Simulation summary

At the PBEsol level, FeCoPt2 (F-43m) (remark: another spin order may be lower) shows a magnetic moment of 5.4 μB per formula unit.
According to r2SCAN, Cs2PbSe3 (Cmce) has a magnetic moment of 0.00 μB per formula unit.
According to vdW-DF-cx, KCaBiI6 (R3) has a magnetic moment of 0.00 μB per formula unit.
According to r2SCAN, Gd5Pd2Bi (I4/mcm) has a magnetic moment of 39.6 μB per formula unit.